{"compound": "Ti(0001) on HfSiO4(100) (zircon structure)", "method": "r2SCAN+rVV10", "remark": "this method failed its lab check", "ideal work of separation [J m⁻²]": 1.99, "work of adhesion (capped at twice the metal surface energy) [J m⁻²]": 1.99, "Young's contact angle [degrees]": 100}
{"compound": "amorphous Ge–As–Se (7 at.% Ge, 21 at.% As and 72 at.% Se)", "method": "HSE06 hybrid DFT", "remark": "a learned potential made the glass", "calculated E_g (without band tails) [eV]": 2.264}
{"compound": "CaClI", "space_group": "C2/m, monoclinic", "system": "-1.5% uniaxial strain along [001]", "method": "G0W0+BSE", "lowest direct exciton binding energy [eV]": 1.017, "photon energy of the first optically allowed exciton resonance [eV]": 6.006, "RI at 589 nm (incl. excitons)": 1.843}
{"compound": "Au4MgPd", "space_group": "C2/m, monoclinic", "system": "(010)-oriented surface", "method": "r2SCAN meta-GGA", "electron work function [eV]": 4.94}
{"compound": "Mg3Mo2O11Se", "space_group": "P-1, triclinic", "method": "r2SCAN meta-GGA", "shear modulus of elasticity [GPa]": 51.1, "Young's modulus [GPa]": 132, "Poisson's ratio ν": 0.29, "ρ [g cm⁻³]": 4.20, "bulk modulus under hydrostatic loading [GPa]": 104, "A^U": 0.30}
{"compound": "K2TiSi3O9·H2O", "space_group": "P212121, orthorhombic", "method": "r2SCAN meta-GGA", "r2SCAN-calculated gap in the absence of spin-orbit effects [eV]": 4.03}
{"compound": "MnO5RhZr", "space_group": "P21/c, monoclinic", "method": "r2SCAN+U", "ΔE_f [eV/atom]": -2.35}
{"compound": "ScCr2Te4", "space_group": "C2/m", "system": "(110) surface, 11.3 Å film", "method": "HSE12s", "D(E) averaged from about 0.2 eV below to about 0.2 eV above E_F [states/eV per atom]": 0.149, "spin polarization P close to the Fermi level [%]": 100, "maximum spin magnetic moment on a single atom [μ_B]": 3.825}
{"compound": "Au2Cs5IO", "space_group": "Immm, orthorhombic", "method": "r2SCAN+rVV10", "conduction-band effective mass along c [mₑ]": 1.0, "effective electron mass in the a direction [mₑ]": 1.1, "electron effective mass along b [mₑ]": 1.1}
{"compound": "Co4Hf5Zn", "space_group": "P4/mmm, tetragonal", "method": "r2SCAN meta-GGA", "stiffness matrix element C11 [GPa]": 247, "stiffness matrix element C12 [GPa]": 91.1, "stiffness matrix element C13 [GPa]": 101, "stiffness matrix element C33 [GPa]": 218, "stiffness matrix element C44 [GPa]": 84.8, "stiffness matrix element C66 [GPa]": 81.7}
{"compound": "Li5TaO5", "space_group": "C2/m", "system": "F on O's site, site 4i at 0.16 0 0.82, in the growth that favours it most", "method": "r2SCAN with HSE06 band edges", "remark": "further charges may be stable", "formation energy (E_F = E_g/2) [eV]": -0.75}
{"compound": "CoN3Sr3", "space_group": "P63/m, hexagonal", "system": "at 600 K", "method": "r2SCAN meta-GGA", "3rd-order/2nd-order force ratio in percent for thermal displacements with classical statistics": 27, "four-phonon share of heat-carrying phonon scattering in per cent": 9, "Wigner coherence term as a percentage of total κ_L": 8}
{"compound": "C3In2Se6Zr6", "space_group": "P63/m, hexagonal", "system": "(0001)-oriented surface", "method": "r2SCAN meta-GGA", "surface energy per unit area [J m⁻²]": 0.10}
{"compound": "AgCN", "space_group": "R3m, rhombohedral", "method": "r2SCAN+rVV10", "remark": "elastically unstable", "ρ [g cm⁻³]": 4.43, "observed": "density = 3.94 g/cm³ (298 K)"}
{"compound": "Ca2GeMg2Si", "space_group": "P4mm, tetragonal", "method": "HSE06+SOC", "intrinsic S at 300 K [uV/K]": 71, "intrinsic S at 600 K [uV/K]": 64, "intrinsic S at 900 K [uV/K]": 46}
{"compound": "CaMg6Sc", "space_group": "P-6m2, hexagonal", "method": "r2SCAN meta-GGA", "real relative permittivity (n² − k²) at 633 nm": -10, "ε_2 at 633 nm": 12}